Task: estimate the DFT-r2SCAN result for Ni4CuAl3 (space group Pmmm, #47).
Answer: volume of the unit cell (Z = 1) 92.04 Å³

Task: estimate the HISS result for iron(II) selenate (space group Cmcm, #63) (remark: not the ground state; doubtful: it relaxed to a cell whose proportions differ from the given one's by over 8%).
Answer: volume of the conventional unit cell 268.1 Å³ and number of formula units Z 4